Computed values

FePdNi (I4mm) / PBEsol+DMFT / maximum dynamically screened moment of a d shell in the paramagnetic state: 2.571 Bohr magnetons / max. d-shell μ_inst: 2.788 Bohr magnetons
K2HgReCl8 (P2/m) / r²SCAN+rVV10 / volume: 29.2 Å3/atom
WMoS4 (Amm2), interstitial H / r²SCAN+rVV10 with HSE06 band edges / zero-phonon line energy E_ZPL for capture of a hole by the defect with charge 0: 0.96 eV / reorganisation energy λ for hole capture by a centre of charge 0: 0.51 eV / luminescence band maximum for radiative capture of a hole by the defect with charge 0: 0.46 eV / full width at half maximum of the emission band at 300 K for hole capture at charge 0: 0.42 eV
MgPd15Cu4 (P4/mmm) / DFT (r2SCAN) / mean Bader charge on magnesium atoms: 1.62 e / mean Bader charge on palladium atoms: -0.19 e / mean Bader charge on copper atoms: 0.31 e